ZrTaTi2Si4 (Cmmm)
functional: DFT (PBEsol)
volume of the unit cell (16 atoms): 246.3 Å³

tetragonal Zn6NbTi (P4/mmm, #123)
functional: DFT (r2SCAN)
unit cell volume: 117.7 Å³
number of atoms in the cell: 8